{"formula": "wurtzite ZnSe", "xc": "DFT-PBE", "volume of the unit cell (Z = 2) [Å³]": 97.10}
{"formula": "NiTiGeSi", "sg": "Pmn2_1, #31", "xc": "PET-OMat-S (machine-learned potential)", "volume of the unit cell (Z = 2) [Å³]": 111.0}
{"formula": "MoTiPb2O6", "sg": "Fm-3m, #225", "xc": "DFT-PBE", "unit-cell volume [Å³]": 510.6, "number of formula units Z": 4}
{"formula": "MgH2", "sg": "Pmmm", "xc": "DFT (r2SCAN)", "unit cell volume [Å³]": 254.5, "number of formula units Z": 7, "volume per atom [Å³]": 12.12}
{"formula": "fcc Cu", "xc": "AM05", "unit cell volume [Å³]": 44.76, "number of atoms in the cell": 4}
{"formula": "L10 PtFe", "sg": "P4/mmm", "xc": "MEAM (force field)", "unit cell volume [Å³]": 26.30, "number of atoms in the cell": 2}
{"formula": "C9H5Cl3N2O", "sg": "P2_1/c, #14", "xc": "r²SCAN+rVV10", "volume of the conventional unit cell [Å³]": 989.6, "number of atoms in the cell": 80}
{"formula": "Cu7Au", "sg": "Fm-3m, #225", "xc": "EAM (force field)", "cell volume (Z = 4) [Å³]": 400.2}
{"formula": "AgTl4RbO2S", "sg": "P4/mmm, #123", "xc": "DFT-PBEsol", "unit-cell volume [Å³]": 249.4, "number of atoms in the cell": 9, "volume per atom [Å³]": 27.71}
{"formula": "AlGa3N2P2", "sg": "Cmm2, #35", "xc": "r²SCAN-L", "unit cell volume (16 atoms) [Å³]": 245.6, "volume per atom [Å³]": 15.35}
{"formula": "Zn2La2Ca", "sg": "Cmcm, #63", "xc": "DFT (r2SCAN)", "unit cell volume [Å³]": 562.2, "number of atoms in the cell": 20}
{"formula": "B2NP", "sg": "Pmc2_1, #26", "xc": "PET-OMat-S (machine-learned potential)", "unit cell volume [Å³]": 69.55, "number of formula units Z": 2, "volume per atom [Å³]": 8.693}